When Ag1 Cu1 Ti2 Zr2 [#6] is calculated with PET-OMat-S (machine-learned potential), the unit cell volume (6 atoms) is 110.9 Å³.
We ran PET-OMat-S (machine-learned potential) on CoNi5Al2 [I4/mmm] and found that its conventional cell volume (Z = 2) is 180.2 Å³ and its volume per atom is 11.26 Å³.
We ran DFT (PBEsol) on Cs3 Rb1 S1 Se4 Te1 [#8] and found that its cell volume is 717.9 Å³ and its number of atoms in the cell is 20.
We ran r2SCAN meta-GGA on orthorhombic HgO and found that its unit cell volume is 133.9 Å³ and its number of formula units Z is 4.
When Mg2CdZnO4 [P3m1] is calculated with DFT (PBEsol), the volume of the conventional unit cell (8 atoms) is 102.8 Å³.
We ran PET-OMat-S (machine-learned potential) on Au1 Cu4 In3 [#156] and found that its cell volume V (Z = 1) is 141.2 Å³.
We ran PET-MAD-S 1.6 (machine-learned potential) on Ba1 Bi1 Sr1 [#44] and found that its volume of the unit cell is 503.8 Å³, its number of formula units Z is 4 and its volume per atom is 41.99 Å³.
When Cr1 O6 Pa1 Pb1 [#149] is calculated with r2SCAN meta-GGA, the conventional cell volume is 116.2 Å³, the number of formula units Z is 1 and the volume per atom is 12.91 Å³.
When Nb1 Ru4 Ta3 [#139] is calculated with PET-MAD-S 1.6 (machine-learned potential), the unit cell volume is 253.2 Å³ and the number of atoms in the cell is 16.
We ran mBEEF on O1 Zr2 [#164] and found that its volume of the conventional unit cell (3 atoms) is 47.97 Å³ and its volume per atom is 15.99 Å³.
We ran MACE-MPA-0 (machine-learned potential) on MgZnAsBr [R3m] and found that its volume of the unit cell (hexagonal axes) is 342.7 Å³ and its number of atoms in the cell is 12.
We ran r2SCAN meta-GGA on Co2 Hf3 Ir2 Si5 [#25] and found that its unit cell volume is 193.7 Å³ and its number of atoms in the cell is 12.
When NaCl-type SnSe is calculated with rev-vdW-DF2, the volume of the conventional unit cell (Z = 4) is 218.8 Å³ and the volume per atom is 27.35 Å³.
We ran DFT (PBE) on Mg1 O3 Sn2 [#11] and found that its unit cell volume is 226.0 Å³ and its number of atoms in the cell is 12.
When MgSe [Cmc21] is calculated with PET-OMAD-S (machine-learned potential), the unit cell volume is 209.2 Å³ and the number of atoms in the cell is 8.
When CoC$_{6}$N$_{6}$H$_{3}$ [#162] is calculated with HSE06 hybrid DFT, the unit cell volume is 203.0 Å³ and the number of formula units Z is 1.
We ran r2SCAN meta-GGA on Cr3Mg4Al4 [Cm] and found that its conventional cell volume (22 atoms) is 382.1 Å³.
When Ag4Sc4Cd3InAl4 [Immm] is calculated with r2SCAN meta-GGA, the conventional cell volume (Z = 2) is 614.7 Å³.
When Au4 Hf1 Si1 [#65] is calculated with PET-MAD-S 1.6 (machine-learned potential), the volume of the conventional unit cell is 211.2 Å³ and the number of atoms in the cell is 12.
When O5 P1 V1 [#40] is calculated with r2SCAN meta-GGA, the cell volume V (Z = 4) is 437.4 Å³.
We ran DFT (PBE) on C2 Cr2 V1 [#63] and found that its unit cell volume is 184.6 Å³ and its number of formula units Z is 4.
We ran PBE0 on HgSnAs2 [I-42d] and found that its volume of the unit cell (16 atoms) is 454.0 Å³.
When vacancy-ordered double perovskite Cs$_{2}$TeBr$_{6}$ is calculated with DFT (PBEsol), the unit cell volume (Z = 4) is 1290 Å³ and the volume per atom is 35.83 Å³.
We ran PET-OMat-S (machine-learned potential) on Au1 Y1 [#63] and found that its cell volume V (Z = 4) is 192.3 Å³.
We ran r²SCAN+rVV10 on defect chalcopyrite HgAl$_{2}$S$_{4}$ and found that its unit cell volume is 312.3 Å³ and its number of formula units Z is 2.
We ran DFT (PBEsol) on C1 Si1 Ta1 W1 [#156] and found that its volume of the unit cell is 51.84 Å³, its number of atoms in the cell is 4 and its volume per atom is 12.96 Å³.
When Cs3 Np1 S8 Tm3 [#166] is calculated with r²SCAN+rVV10, the cell volume V (hexagonal axes, Z = 3) is 1329 Å³.
We ran PET-OMAD-S (machine-learned potential) on Hg2 Mg3 S1 Te4 [#8] and found that its cell volume is 631.7 Å³, its number of formula units Z is 2 and its volume per atom is 31.58 Å³.
When B4 Tc1 V3 [#25] is calculated with r2SCAN meta-GGA, the unit cell volume (Z = 1) is 73.20 Å³.
When BiPtAlSe4 [C2/m] is calculated with r²SCAN+rVV10, the volume of the unit cell (Z = 4) is 625.2 Å³.
When Al1 Ni6 P2 [#189] is calculated with r2SCAN meta-GGA, the volume of the conventional unit cell is 100.4 Å³, the number of atoms in the cell is 9 and the volume per atom is 11.15 Å³.
When Ag8 Ge1 Te6 [#1] is calculated with r²SCAN+rVV10, the cell volume is 387.9 Å³, the number of formula units Z is 1 and the volume per atom is 25.86 Å³.